Q: What does r²SCAN+rVV10 give for monoclinic Sn<sub>2</sub>PaBr<sub>8</sub> (C2/m)?
A: The Pa-site μ<sub>spin</sub> magnitude (incl. SOC) is 0.89 μ_B and the net spin magnetic moment including spin–orbit interaction is 0.94 μB per formula unit.

Task: estimate the r²SCAN result for monoclinic CeNaRbO<sub>3</sub> (P2<sub>1</sub>/m).
Answer: E<sub>hull</sub> 63 meV/atom, cohesive energy 4.94 eV/atom and ρ<sub>calc</sub> 4.46 g/cm3

Q: What does HSEsol give for Mg11Cd6Zn12GeSe30 (P1)?
A: The theoretical band gap with SOC is 1.36 eV.

Task: estimate the r²SCAN result for perovskite strontium hafnium sulfide (Pnma).
Answer: rms displacement of S along the a axis at 298 K 0.095 Å, root mean square displacement (RMSD) of S along the crystallographic b axis at 298 K 0.096 Å and √⟨u_c²⟩ of S at 298 K 0.098 Å

Task: estimate the r²SCAN result for tetragonal InLa<sub>4</sub>Ge<sub>2</sub> (I-42d).
Answer: number of 5p electrons per indium atom in filled states 2.2, occupied In 5p band centre relative to E<sub>F</sub> -0.81 eV, number of 4s electrons per germanium atom in filled states 1.4, occupied Ge 4s band centre relative to E<sub>F</sub> -7.55 eV, number of 4p electrons per germanium atom in filled states 3.0 and occupied Ge 4p band centre relative to E<sub>F</sub> -1.39 eV

Q: What does r²SCAN+rVV10 give for tetragonal InAgGeSe<sub>4</sub> (I-4) (at 300 kelvin)?
A: The wavenumber below which modes carry 50% of the heat in a polycrystal with 100 nm grains is 28 cm^-1 and the wavenumber below which modes carry 90% of the heat in a polycrystal with 100 nm grains is 65 cm^-1.

Q: What does r²SCAN give for monoclinic RhPtSr<sub>2</sub>O<sub>6</sub> (C2/m)?
A: The net spin moment is 0.00 Bohr magnetons per atom.

Task: estimate the r²SCAN result for triclinic WVTi<sub>3</sub> (P-1).
Answer: unscreened plasma frequency 2.65 eV, Fermi velocity v<sub>F</sub> (rms) 2.11 ×10⁵ m/s, interconnect figure of merit ρλ 16.5 ×10⁻¹⁶ Ω m², ω<sub>p</sub>,min 2.25 eV, ħω_p (max) 3.14 eV and figure of merit ρλ along the optimal transport axis 12.9 ×10⁻¹⁶ Ω m²

Q: What does r²SCAN give for rhombohedral bismuth scandate (R3c) (at 300 kelvin)?
A: The median free path ℓ of the phonons that carry heat is 33 nm, the median speed of heat-carrying phonons is 2.3 km s⁻¹ and the median τ of heat-carrying phonons is 13 ps.

Task: estimate the r²SCAN+rVV10 result for monoclinic DyTbK<sub>2</sub>S<sub>4</sub> (P2/m).
Answer: electron band mass 0.55 m_e

Q: What does r²SCAN give for recoil-free γ-ray resonance absorption by tin-119 in orthorhombic Sn<sub>2</sub>Al<sub>2</sub>Ca<sub>3</sub> (Immm)?
A: The tin isomer shift referenced to SnO<sub>2</sub> or CaSnO<sub>3</sub> is 1.82 mm/s, the ΔE<sub>Q</sub>(Sn) is 0.28 mm/s, the EFG V<sub>zz</sub> (Sn) is -3.38 ×10²¹ V/m² and the EFG asymmetry (Sn) is 0.00.

Q: What does PET-OMAD-S (machine-learned potential) give for KHS (R3m)?
A: The V/N is 22.3 A^3/atom.

Task: estimate the r²SCAN result for monoclinic RuNiSb<sub>4</sub> (P2/m).
Answer: V/N 21.4 A^3/atom

Task: estimate the r²SCAN+rVV10 result for Mo2Te3Se (P-6m2) (at 600 K).
Answer: frequency below which phonons contribute 50% of κ<sub>L</sub> 56 cm^-1 and frequency below which phonons contribute 90% of κ<sub>L</sub> 103 cm^-1

Task: estimate the HSE06 result for sulfur replacing nitrogen (SN) in amorphous Si<sub>2</sub>N<sub>2</sub>O (averaged over sites) (remark: this method missed its lab check in oxides; a learned potential made the glass).
Answer: unrelaxed charge transition level from E<sub>VBM</sub>, 0 → +1 in the 0 geometry 0.82 eV, vertical trap depth below the conduction band edge for q = 0 → +1 3.77 eV, unrelaxed charge transition level from E<sub>VBM</sub>, 0 → -1 in the 0 geometry 3.99 eV and vertical trap depth below the conduction band edge for q = 0 → -1 0.60 eV

Task: estimate the r²SCAN+rVV10 with HSE06 band edges result for phosphorus replacing sulfur (PS) in α-mercuric sulfide.
Answer: spectral width of the emission at T = 300 K (e⁻ capture, initial q = 0) 0.39 eV